DFT results

Task: estimate the r²SCAN+rVV10 result for P-3m1 ZrSe2(0001) on Cmcm Ta3N5(001).
Answer: work of separation 0.491 J/m², shortest distance across 2.92 Å and interface dipole 0.214 eV

Task: estimate the r²SCAN with HSE06 band edges result for a selenium-for-arsenic substitution in PtSi3As2 [P1] (site 1a at 0.44 0.69 0.31, in the growth that favours it most) (remark: further charges may be stable).
Answer: formation energy with Fermi level at valence band top (charge +1) 0.21 eV and formation energy with Fermi level at valence band top (charge 0) 0.96 eV

Q: What does r2SCAN meta-GGA give for RbCuPu2S4 [Cmcm]?
A: The electron density of states mass is 4.5 m_e, the effective density of conduction states at 300 K is 2.4e+20 per cm³, the distance to the next conduction band of its spin is 0.00 eV, the hole mass is 2.9 m_e, the hole density of states mass is 2.8 m_e and the effective density of valence states at 300 K is 1.2e+20 per cm³.

Task: estimate the r²SCAN+rVV10 result for Tl3Sr2NpSe6 [C2/m].
Answer: site moments (Np) 2.68 μB

Task: estimate the r²SCAN+rVV10 result for the KF(100)/Si(110) interface, coincidence cell 4.
Answer: work of separation 0.328 J/m², shortest distance across 1.68 Å and interface dipole -2.38 eV

Q: What does r2SCAN meta-GGA give for Pd2RhTe2 [Ibam]?
A: The absorption of a small sphere in water (400 to 700 nm) is 17 μm²/μm³ and the absorption of a small sphere in water (700 to 1350 nm) is 4.9 μm²/μm³.

Q: What does SevenNet-l3i5 (machine-learned potential) give for YSeO [Cmce]?
A: The lowest optical phonon at the zone centre (negative if imaginary) is 77.20 cm⁻¹.

Q: What does r2SCAN meta-GGA give for a random alloy of TaNbC [P-3m1]?
A: The mean nearest neighbour distances (Ta–C) is 2.19 Å and the mean nearest neighbour distances (Nb–C) is 2.20 Å.